Computed values

## tetragonal Sc4Os2TlGa in I4/mmm
DFT-r2SCAN results
unit cell volume: 298.9 Å³
number of formula units Z: 2
volume per atom: 18.68 Å³

## monoclinic TiSnS4 in C2/m
rev-vdW-DF2 results
cell volume (12 atoms): 252.5 Å³
volume per atom: 21.04 Å³

## BeScF5 in I-4
DFT-r2SCAN results
volume of the conventional unit cell: 169.7 Å³
number of formula units Z: 2
volume per atom: 12.12 Å³

## MgCoNi in Amm2
DFT-r2SCAN results
unit-cell volume: 313.4 Å³
number of formula units Z: 8

## 2H-MoS2
vdW-DF-cx results
volume of the unit cell (Z = 2): 105.6 Å³

## tetragonal SrCaIn2Al2Te8 in P422
DFT-HSE06 results
conventional cell volume: 482.8 Å³
number of formula units Z: 1

## Ga2Ge2O7 in C2/m
DFT-HSE06 results
volume of the unit cell (22 atoms): 247.6 Å³

## Y2Pd12Ge7 in P-3
DFT-r2SCAN results
unit cell volume: 346.5 Å³
number of atoms in the cell: 21
volume per atom: 16.50 Å³

## monoclinic La4Si2PO8Cl in P21
r2SCAN+rVV10 results
volume of the conventional unit cell: 577.9 Å³
number of formula units Z: 2
volume per atom: 18.06 Å³

## tetragonal Mg6SiN2Se in P4/mmm
DFT-HSE06 results
unit cell volume: 150.5 Å³
number of atoms in the cell: 10

## tetragonal Cr6MnFe in P4/mmm
DFT-r2SCAN results
conventional cell volume: 102.3 Å³
number of formula units Z: 1

## tetragonal ScBiSe in I4/mmm
SOGGA11 results
cell volume V (Z = 4): 297.1 Å³
volume per atom: 24.76 Å³

## Cd2Ga2S5 in R3m
r2SCAN+rVV10 results
cell volume (hexagonal axes): 586.7 Å³
number of formula units Z: 3
volume per atom: 21.73 Å³

## monoclinic SrAu4S3 in P21/m
DFT-r2SCAN results
unit cell volume: 377.8 Å³
number of atoms in the cell: 16

## monoclinic SiO2 in P21/c
DFT-r2SCAN results
unit cell volume (Z = 8): 344.2 Å³
volume per atom: 14.34 Å³

## spinel ZnIn2O4 in Fd-3m
HSEsol results
conventional cell volume (Z = 8): 692.7 Å³